Simulation summary

- hexagonal LaGa$_{2}$ (0001) on cubic Co (111): r²SCAN+rVV10 work of separation W$_{sep}$ 3.51 J m-2, shortest nearest-neighbour distance across the interface 2.52 Å, work function difference (LaGa$_{2}$ minus Co) -0.87 eV
- Rh(001) on PtCoO2(11−20) (delafossite structure): r²SCAN+rVV10 work of separation W$_{sep}$ 2.99 J m-2, work of adhesion (capped at twice the metal surface energy) 2.99 J m-2, equilibrium contact angle 92 °, equilibrium interfacial distance d$_{0}$ 1.98 Å
- I4/mmm Pt2Si(112) on Pm-3m BaSnO3(100): r²SCAN+rVV10 (remark: this method failed a lab check: work of separation) work of separation W$_{sep}$ 1.70 J m-2
- film of Ni (111) on Ti-terminated CaTiO$_{3}$ (010) (orthorhombic perovskite type): r²SCAN+rVV10 (remark: this method failed a lab check: a work of adhesion's change between two substrates) work of separation W$_{sep}$ 1.65 J m-2, work of adhesion (capped at twice the metal surface energy) 1.65 J m-2, equilibrium contact angle 109 °